Simulation summary

WMoS3Te (P3m1); PET-MAD-S 1.6+D3(BJ) (machine-learned potential); unit cell volume: 117.2 Å³; number of formula units Z: 1; volume per atom: 19.53 Å³
Cd4Zn2SSe5 (P3m1); Stillinger-Weber (force field); unit cell volume: 305.6 Å³; number of formula units Z: 1; volume per atom: 25.47 Å³
NaGeSbTe3 (P3m1); r2SCAN+rVV10; volume of the unit cell: 177.7 Å³; number of formula units Z: 1; volume per atom: 29.62 Å³
ZrSiO4 (F-43m); GGA-PBEsol; unit-cell volume: 560.2 Å³; number of atoms in the cell: 24
ordered GaSb0.25As0.5P0.25 (P-42m); PET-OMAD-S (machine-learned potential); cell volume V: 187.1 Å³; number of atoms in the cell: 8
ScTh3P2O3N (Imm2); r²SCAN; conventional cell volume: 376.8 Å³; number of formula units Z: 2
B1 ScN; DFT-LDA; unit cell volume (8 atoms): 86.99 Å³; volume per atom: 10.87 Å³
KTaS3 (Pm-3m); GGA-PBEsol; cell volume (Z = 1): 111.5 Å³; volume per atom: 22.30 Å³
FrLuTe4 (P4/nbm); r2SCAN+rVV10; volume of the conventional unit cell: 439.9 Å³; number of atoms in the cell: 12; volume per atom: 36.66 Å³
bridgmanite (MgSiO3); rigid-ion Morse (force field); cell volume (Z = 4): 173.7 Å³
Li2CdCl4 (Fd-3m); PBE+D3; volume of the conventional unit cell (Z = 8): 1209 Å³
VNb3C2N2 (P3m1); r²SCAN; volume of the conventional unit cell (Z = 1): 85.18 Å³
alpha-quartz GeO2 (P3221); PET-OMat-S (machine-learned potential); volume of the conventional unit cell (9 atoms): 129.5 Å³; volume per atom: 14.39 Å³
V15Ta (Cmmm); PET-OMat-S (machine-learned potential); unit-cell volume (32 atoms): 441.0 Å³
Cs4RbAuO2Te (P4/mmm); SevenNet-0 (machine-learned potential); volume of the unit cell: 355.6 Å³; number of formula units Z: 1
In2HfSiO7 (Cm); GGA-PBEsol; conventional cell volume (Z = 2): 296.6 Å³
Sn2GeAs4 (I-42m); r2SCAN+rVV10; unit-cell volume (14 atoms): 369.2 Å³
CdZnS2 (P3m1); GGA-PBE; unit-cell volume: 91.85 Å³; number of formula units Z: 1
Sc6Co2Ni3Pt (I4mm); r²SCAN (remark: doubtful); conventional cell volume: 384.1 Å³; number of formula units Z: 2; volume per atom: 16.00 Å³
ordered Sn0.25Si0.75 (P3m1); GFN1-xTB (tight binding); cell volume (4 atoms): 96.49 Å³; volume per atom: 24.12 Å³
MgScY (I4mm); r²SCAN; cell volume: 160.5 Å³; number of formula units Z: 2
GeP (R3m); r2SCAN+rVV10; unit cell volume (hexagonal axes): 263.9 Å³; number of formula units Z: 6
ordered Ga1.5Al1.5O4 (Cm); r²SCAN; unit cell volume (28 atoms): 336.3 Å³; volume per atom: 12.01 Å³
CsLu9In8Se18 (C2/m); r²SCAN; volume of the conventional unit cell (72 atoms): 2014 Å³; volume per atom: 27.97 Å³